{"compound": "Mg4AuIn3", "space_group": "#123", "method": "r²SCAN", "spectral reflectance R(λ) at 450 nm [%]": 76, "spectral reflectance R(λ) at 550 nm [%]": 86, "spectral reflectance R(λ) at 633 nm [%]": 84, "spectral reflectance R(λ) at 650 nm [%]": 84}
{"compound": "amorphous Si55C45 at 2.680 g/cm³", "method": "r2SCAN+rVV10", "remark": "a learned potential made the glass", "E-modulus [GPa]": 238.658, "average distance between bonded atoms [Å]": 1.978, "formation energy [eV atom⁻¹]": 0.207, "pressure [GPa]": -9.073}
{"compound": "Pnma PtSi(101) on F-43m ZnSe(110)", "method": "r2SCAN+rVV10", "remark": "this method failed a lab check: work of separation", "separation work [J/m^2]": 1.02}
{"compound": "MgNb2O4", "space_group": "#164", "method": "r2SCAN+rVV10", "V/N [Å3/atom]": 10.9}
{"compound": "Sb16Se21S3", "space_group": "#2", "method": "r2SCAN+rVV10", "Sb 5s orbital occupancy per atom": 1.9, "occupied Sb 5s band centre relative to the VBM [eV]": -8.31, "Sb 5p orbital occupancy per atom": 2.5, "Se 4p orbital occupancy per atom": 4.5, "occupied Se 4p band centre relative to the VBM [eV]": -2.47, "S 3p orbital occupancy per atom": 4.6}
{"compound": "Dy", "space_group": "#194", "method": "optB86b-vdW", "remark": "4f moments left out", "net magnetization [μB per atom]": 0.00, "experimental value": "Dy (α'): saturation moment per atom = 10.33 μB (near 0 K)"}
{"compound": "RuOF", "space_group": "#14", "method": "r²SCAN", "formation energy from the elements [eV atom⁻¹]": -1.35}
{"compound": "R-3m PtCoO2(0001) on F-43m GaP(111)A, fit 2", "method": "r2SCAN+rVV10", "remark": "this method failed a lab check: work of separation", "separation work [J/m^2]": 3.71}
{"compound": "MgScTi2N", "space_group": "P4/mmm", "method": "PET-MAD-S 1.6 (machine-learned potential)", "remark": "without LO-TO splitting", "ω_max(Γ) [cm-1]": 560}
{"compound": "C5H9NO3", "space_group": "#14", "method": "r2SCAN+rVV10", "theoretical band-gap energy [eV]": 5.92}
{"compound": "AsOCl", "space_group": "P21/c", "method": "r²SCAN", "r2SCAN gap without SOC [eV]": 2.80}
{"compound": "La3HfPd12", "space_group": "#123", "method": "r²SCAN", "real relative permittivity (n² − k²) at 633 nm": 27, "absorptive part ε_2 of the complex permittivity for 633 nm light": 20}
{"compound": "Sr16Zr7TeO32", "space_group": "P1", "method": "r2SCAN0", "theoretical band-gap energy [eV]": 4.12}
{"compound": "Pt3Al", "space_group": "P4/mbm", "system": "Mn substituting for Al, 1 in 8", "method": "HSE", "remark": "doubtful: it includes the strain energy of another functional's geometry", "substitution energy E_sub [eV]": 1.33}
{"compound": "SrCoP2O7", "space_group": "#14", "method": "r2SCAN+U", "hole effective mass at 17° from the a axis [m_0]": 13, "hole mass 17° off the ab-plane normal [m_0]": 39}
{"compound": "1T'-MoTe2(001)/Nb4AlC3(0001)", "method": "r2SCAN+rVV10", "separation work [J/m^2]": 1.95, "shortest nearest-neighbor distance across the interface [Å]": 2.71, "CPD [eV]": 0.14}